Calculated properties

DFT (r2SCAN) gives Ca5PtGa2 (space group I4/mcm, No. 140) a unit-cell volume of 873.9 Å³, a number of atoms in the cell of 32 and a volume per atom of 27.31 Å³.
DFT (LDA) predicts that Ga2Al4As3Sb3 (space group P3m1, No. 156) has a conventional cell volume (Z = 1) of 303.6 Å³.
DFT (r2SCAN) predicts that CaPdPtAl5 (space group Imm2, No. 44) has a conventional cell volume (16 atoms) of 291.4 Å³.
DFT (r2SCAN) predicts that TlBi(PO4)2 (space group I-4m2, No. 119) has a cell volume V (24 atoms) of 302.2 Å³ and a volume per atom of 12.59 Å³.
SevenNet-0 (machine-learned potential) gives V4Mo3Ir (space group P4/mmm, No. 123) a unit cell volume of 114.6 Å³ and a number of formula units Z of 1.
PBE+U gives CsVF5 (space group Pmc21, No. 26) a conventional cell volume (Z = 4) of 529.2 Å³.
vdW-DF-cx predicts that Au2AgSn (space group P4/mmm, No. 123) has a cell volume of 76.49 Å³ and a number of formula units Z of 1.
MACE-MPA-0 (machine-learned potential) gives InCuTa2O6 (space group R32, No. 155) a conventional cell volume (hexagonal axes) of 379.2 Å³ and a number of formula units Z of 3.